Computed values

Ti3RhN [Cmcm], fluorine interstitial (F_i)
functional: r2SCAN
binding energy for single-F insertion: 2.47 eV
effective volume of one added fluorine atom: 7.1 Å3
change in the cell's net magnetic moment due to a single fluorine interstitial: 0.00 μB